DFT results

1. CdCl2-type nickelous chloride: rev-vdW-DF2 unit cell volume (hexagonal axes) 175.2 Å³, number of atoms in the cell 9
2. Al5N4P (space group Imm2, orthorhombic): r2SCAN meta-GGA cell volume V 239.2 Å³, number of atoms in the cell 20
3. intermetallic HfRh2Be (space group Fm-3m, cubic): r2SCAN meta-GGA volume of the unit cell 226.2 Å³, number of atoms in the cell 16
4. intermetallic Rh2ZnSn (space group P4/mmm, tetragonal): r2SCAN meta-GGA unit cell volume (Z = 1) 60.00 Å³
5. Mg2C (space group Fm-3m): DFT (PBEsol) volume of the unit cell (12 atoms) 159.5 Å³
6. indium aluminum telluride (InAlTe3) (space group P21/c, monoclinic): DFT (PBEsol) unit-cell volume 665.3 Å³, number of formula units Z 4, volume per atom 33.27 Å³
7. CuPbBi2 (space group P4/mmm): DFT-LDA unit cell volume 99.62 Å³, number of formula units Z 1
8. intermetallic Th3Ni5 (space group P-62m, hexagonal): r2SCAN meta-GGA unit cell volume 146.6 Å³, number of atoms in the cell 8
9. columbium (Nb) (space group Im-3m, cubic): WC volume of the unit cell 35.05 Å³, number of atoms in the cell 2
10. tantalum tungsten silicide (Ta2WSi6) (space group C222, orthorhombic): HSE06 hybrid DFT volume of the conventional unit cell (Z = 2) 252.3 Å³
11. AgPb4Se4S4 (space group R3m, rhombohedral): RPBE cell volume V (hexagonal axes, 39 atoms) 1230 Å³
12. Cs2CuPBr6 (space group P4/mmm, tetragonal): r2SCAN meta-GGA volume of the conventional unit cell 300.1 Å³, number of atoms in the cell 10, volume per atom 30.01 Å³
13. magnesium tin oxide (MgSn2O5) (space group Cmcm, orthorhombic): DFT (PBEsol) cell volume 417.3 Å³, number of atoms in the cell 32
14. intermetallic Ti5Nb2Mn9Zn2 (space group C2, monoclinic): r2SCAN meta-GGA unit cell volume 544.7 Å³, number of formula units Z 2
15. intermetallic RuIrNi2Al4 (space group Pmm2, orthorhombic): DFT-LDA volume of the unit cell 98.30 Å³, number of atoms in the cell 8
16. potassium mercury tin fluoride (K2Hg3Sn2F12) (space group C2/m, monoclinic): r2SCAN+rVV10 cell volume (38 atoms) 617.1 Å³, volume per atom 16.24 Å³
17. CaAuScSe3 (space group P21/m): r2SCAN meta-GGA cell volume V 273.7 Å³, number of formula units Z 2
18. intermetallic Li3Zn2Sn4 (space group P63/mmc, hexagonal): DFT (PBE) unit cell volume 401.4 Å³, number of atoms in the cell 18
19. intermetallic Rh2AgAu3Zn6 (space group I4mm, tetragonal): DFT (PBEsol) volume of the unit cell 349.2 Å³, number of atoms in the cell 24
20. intermetallic LiPaIr (space group P4/nmm, tetragonal): r2SCAN meta-GGA cell volume 115.9 Å³, number of atoms in the cell 6, volume per atom 19.31 Å³
21. lithium aluminum boride (Li5AlB4) (space group R-3m, rhombohedral): r2SCAN meta-GGA volume of the unit cell (hexagonal axes, Z = 3) 398.7 Å³
22. Zn2GaSbO6 (space group R3): HSE06 hybrid DFT unit cell volume (hexagonal axes, Z = 3) 312.9 Å³
23. AgAlSi2As4 (space group I-4, tetragonal): r2SCANh cell volume (16 atoms) 354.2 Å³
24. orthorhombic perovskite lanthanum indium oxide: BLYP conventional cell volume (20 atoms) 299.8 Å³, volume per atom 14.99 Å³